DFT results

Q: What does r2SCAN+U give for BiFeO(AsO₄) in P-1?
A: The conduction-band effective mass is 1.20 mₑ.

Q: What does r2SCAN shifted to the HSE06 gap give for Er3GaS6 in Cmc21?
A: The refractive index for 589 nm light polarised parallel to the a-axis is 2.56, the index of refraction for b-polarized light (589 nm) is 2.51 and the refractive index along the c axis at 589 nm is 2.57.

Q: What does r2SCAN+rVV10 shifted to the HSE06 gap give for Sr5OS4 in I4?
A: The E_onset (direct absorption, α = 1/μm) is 4.01 eV, the theoretical energy difference ΔE (absorption onset minus band gap) is 0.37 eV, the E_onset (direct absorption, α = 10/μm) is 4.24 eV, the direct absorption coefficient at 589 nm is 0.00 per μm and the photovoltaic efficiency limit of a 0.5 μm film from direct optical transitions is 0.0 %.

Q: What does vdW-DF-cx give for HfWS₂Se₂ in C2/m (remark: doubtful: it includes the strain energy of another functional's geometry)?
A: The heat of formation is -0.94 eV per atom.

Q: What does r2SCAN meta-GGA give for a (211) slab of ZrB₁₂ in Fm-3m?
A: The surface energy σ is 3.02 J m-2.

Task: estimate the r2SCAN meta-GGA result for CrRuRh2 in I4/mmm.
Answer: spectral reflectance R(λ) at 450 nm 67 %, spectral reflectance R(λ) at 550 nm 72 %, spectral reflectance R(λ) at 633 nm 74 % and spectral reflectance R(λ) at 650 nm 75 %

Task: estimate the HSE06 hybrid DFT result for BaFeOsO6 in P312.
Answer: theoretical min. direct gap 1.18 eV

Task: estimate the HSE06 hybrid DFT result for a (100) slab of SrLaAgSe₃ in P2₁/m (thickness t = 22.9 Å).
Answer: surface electron affinity (EA) 3.75 eV

Q: What does r2SCAN+rVV10 with HSE06 band edges give for an indium atom occupying a cadmium lattice site (In_Cd) in Cd₄Te₂SeS in I-42m?
A: The donor level (0/+1) above E_v is 1.36 eV and the donor level (0/+1) below E_c is 0.01 eV.

Q: What does r2SCAN and HSE06 give for Cu2VO5 in Pnnm (remark: has imaginary modes)?
A: The ε_∞ is 5.99, the real part of the refractive index is 2.45, the birefringence is 0.572, the below-bandgap Fresnel reflectance is 0.176, the electronic contribution to the polarizability is 15.5 Å³ per formula unit and the frequency of the highest polar LO mode is 922 cm^-1.

Q: What does r2SCAN meta-GGA give for EuEr₂S₄ in Pnma (remark: 4f moments left out; the magnetic order is undecided)?
A: The max. atomic moment is 6.84 μ_B, the saturation magnetisation μ_0M_s is 0.00 T and the energy gain of the FM state over the most stable alternative spin configuration is -1 meV per magnetic atom.

Q: What does r2SCAN meta-GGA give for Ni₂Ge in P4/nmm?
A: The absorption cross section per particle volume (C_abs/V) for a small sphere immersed in water, 400 to 700 nm is 19 μm²/μm³ and the absorption cross section per particle volume (C_abs/V) for a small sphere immersed in water, 700 to 1350 nm is 4.3 μm²/μm³.

Q: What does r2SCAN with spin–orbit coupling give for KMnF₄ in P2₁/c?
A: The μ₀M_spin is 0.55 T.

Task: estimate the r2SCAN meta-GGA result for Rb2PdF2Br2 in Pmm2 (remark: doubtful).
Answer: direction-averaged hole mass m_h (harmonic mean) 2.927 mₑ

Q: What does r2SCAN meta-GGA give for Sc4SiTe2S in P2/m?
A: The elastic tensor component C11 is 141 GPa, the elastic tensor component C12 is 38.5 GPa, the elastic tensor component C13 is 49.3 GPa, the elastic tensor component C22 is 141 GPa, the elastic tensor component C23 is 51.1 GPa and the elastic tensor component C33 is 137 GPa.

Task: estimate the r2SCAN meta-GGA result for Ca₃In₃Ga₈ in Immm.
Answer: Ga 4p electron count per atom (filled states) 2.3 and DOS-weighted average of E − E_F over occupied Ga 4p states -3.46 eV

Task: estimate the r2SCAN meta-GGA result for a neutral Mn-on-Cu antisite in Mn2Rh9Cu in P4/mmm (48-atom cell).
Answer: D(E) averaged from about 0.4 eV below to about 0.4 eV above E_F 1.235 states/eV per atom, spin polarisation near the Fermi level 33.24 % and maximum spin magnetic moment on a single atom 3.867 μ_B

Task: estimate the r2SCAN meta-GGA result for CdSbS₂Br in C2/m.
Answer: absolute value of the nuclear quadrupole coupling constant of bromine 118 MHz and highest Br NQR frequency 59.2 MHz

Task: estimate the r2SCAN+rVV10 with HSE06 band edges result for the AgCu₂PS₄ (010) [Pmn2₁]/SrTiO₃ (100) [Pm-3m] heterointerface.
Answer: valence band discontinuity ΔE_v (positive if higher in AgCu₂PS₄) 0.137 eV and conduction band discontinuity ΔE_c (positive if higher in AgCu₂PS₄) -0.705 eV

Q: What does r2SCAN with HSE06 band edges give for lithium in an interstitial position (Liᵢ) in ferroelectric orthorhombic ZrO₂ (remark: further charges may be stable)?
A: The full width at half maximum of the emission band at 300 K for hole capture at charge 0 is 0.61 eV.

Q: What does r2SCAN meta-GGA give for AgGa₃Sn in P2₁/m?
A: The D(E_F) with spin-orbit interaction is 0.39 per eV per atom.

Q: What does r2SCAN on a learned potential's paths give for interstitial oxygen (Oᵢ) diffusion in tetragonal SrCuO₂ (path: the easiest)?
A: The barrier height for migration is 1.34 eV.

Q: What does HSE06 hybrid DFT give for Ca₃SnS₄ in P4/mmm?
A: The heat of formation is -1.83 eV per atom.

Task: estimate the r2SCAN+rVV10 result for amorphous germanium-antimony-tellurium (8.3 at.% Ge, 33.3 at.% Sb and 58.3 at.% Te) (remark: a learned potential made the glass).
Answer: ρ 5.75 g/cm3